First-principles data

Task: estimate the hybrid DFT (HSE06) result for SrPbO2 in P-3m1, #164.
Answer: conventional cell volume 137.5 Å³, number of formula units Z 2 and volume per atom 17.19 Å³

Q: What does DFT (r2SCAN) give for stannite-type Cu2ZnGeTe4?
A: The conventional cell volume (Z = 2) is 435.2 Å³ and the volume per atom is 27.20 Å³.

Q: What does DFT (PBEsol) give for TiRu2CN2 in P-3m1, #164?
A: The volume of the unit cell (6 atoms) is 57.20 Å³.

Q: What does DFT (r2SCAN) give for SrRu2Ga3 in Cmcm, #63?
A: The unit-cell volume (24 atoms) is 451.9 Å³ and the volume per atom is 18.83 Å³.

Task: estimate the DFT (r2SCAN) result for CdBeSe2 in Cm, #8.
Answer: unit cell volume (16 atoms) 357.0 Å³

Q: What does DFT (r2SCAN) give for HfBe in Cmcm, #63?
A: The unit cell volume (Z = 4) is 124.1 Å³ and the volume per atom is 15.51 Å³.

Task: estimate the DFT (r2SCAN) result for MgAgAu2 in Fm-3m, #225.
Answer: cell volume V (Z = 4) 279.5 Å³

Task: estimate the vdW-DF-C09 result for BaSrOSe in P4/mmm, #123.
Answer: cell volume V (4 atoms) 106.6 Å³

Task: estimate the DFT (PBEsol) result for NbGaF3 in Pm-3m, #221.
Answer: unit cell volume 73.85 Å³ and number of atoms in the cell 5

Q: What does DFT (LDA) give for AgHg2InS4 in I-42m?
A: The conventional cell volume (16 atoms) is 384.5 Å³.

Task: estimate the DFT (r2SCAN) result for Y3Te3S in I4132, #214.
Answer: volume of the conventional unit cell 1676 Å³, number of formula units Z 8 and volume per atom 29.92 Å³

Q: What does PET-OMat-S (machine-learned potential) give for MnRh2S4 in Fd-3m, #227?
A: The cell volume is 1012 Å³, the number of formula units Z is 8 and the volume per atom is 18.07 Å³.

Task: estimate the DFT (r2SCAN) result for Ca2VO4Cl in Pbcm, #57.
Answer: unit cell volume (32 atoms) 494.7 Å³ and volume per atom 15.46 Å³

Q: What does HSEsol give for MgCdSeS in P3m1?
A: The unit-cell volume is 100.5 Å³ and the number of formula units Z is 1.

Q: What does rev-vdW-DF2 give for TaIr in Cmcm, #63?
A: The volume of the conventional unit cell is 131.1 Å³ and the number of formula units Z is 4.

Q: What does MACE-MPA-0 (machine-learned potential) give for VO2 in Pmc21, #26 (remark: not the ground state)?
A: The unit-cell volume is 137.1 Å³ and the number of atoms in the cell is 12.

Q: What does SevenNet-l3i5 (machine-learned potential) give for Cr3Ga in Pm-3n?
A: The cell volume (Z = 2) is 97.09 Å³ and the volume per atom is 12.14 Å³.

Q: What does r2SCAN+U give for Ba2BiFeO6 in R-3m, #166?
A: The unit cell volume (hexagonal axes) is 854.4 Å³ and the number of formula units Z is 6.

Q: What does DFT (r2SCAN) give for Ag3AsS3 in C2/c, #15?
A: The volume of the unit cell is 1217 Å³, the number of formula units Z is 8 and the volume per atom is 21.73 Å³.

Task: estimate the WC result for TiO2 in Fd-3m, #227.
Answer: unit cell volume 579.1 Å³, number of formula units Z 8 and volume per atom 24.13 Å³

Task: estimate the DFT (r2SCAN) result for MoZnGa2 in I4/mmm, #139.
Answer: cell volume (Z = 2) 116.6 Å³ and volume per atom 14.57 Å³

Task: estimate the mBEEF result for BeCa2O3 in Imm2, #44.
Answer: unit cell volume (12 atoms) 141.2 Å³

Task: estimate the DFT (r2SCAN) result for KLiGa2H8 in R-3, #148.
Answer: unit cell volume (hexagonal axes) 463.7 Å³ and number of formula units Z 3

Q: What does PBE+D3 give for Ca2CdGe in Fmmm, #69?
A: The volume of the unit cell (Z = 8) is 793.6 Å³.

Q: What does hybrid DFT (HSE06) give for MoI2 in Cmce, #64 (remark: it relaxed far from the starting structure)?
A: The unit cell volume is 2840 Å³ and the number of formula units Z is 24.

Task: estimate the DFT (PBE) result for Ag3PO4 in C2/c, #15.
Answer: cell volume V (Z = 4) 462.7 Å³

Task: estimate the DFT (r2SCAN) result for KSrRhH6 in F-43m, #216.
Answer: unit-cell volume (36 atoms) 462.2 Å³

Task: estimate the PET-OMat-S (machine-learned potential) result for KMgWNbO6 in F-43m, #216.
Answer: volume of the conventional unit cell (Z = 4) 527.2 Å³

Q: What does DFT (r2SCAN) give for YRh3C in Pm-3m, #221?
A: The unit cell volume (5 atoms) is 71.50 Å³.

Q: What does DFT (PBEsol) give for NbP in I41md, #109?
A: The cell volume is 124.3 Å³ and the number of atoms in the cell is 8.

Task: estimate the optB88-vdW result for Hg3Zn3S2Se4 in P3m1.
Answer: cell volume V (Z = 1) 312.6 Å³ and volume per atom 26.05 Å³

Task: estimate the DFT (r2SCAN) result for CaNH in R3m, #160.
Answer: cell volume (hexagonal axes) 101.2 Å³ and number of atoms in the cell 9